At the r2SCAN level, Ni2Co3La [P6/mmm, #191] shows an electron occupation of the 3d subshell per nickel atom of 8.8 and an occupied Ni 3d band centre relative to E_F of -1.79 eV.

According to r2SCAN, AgMg4 [I4/m, #87] has an electron occupation of the 4d subshell per silver atom of 9.9 and an occupied Ag 4d band centre relative to E_F of -5.64 eV.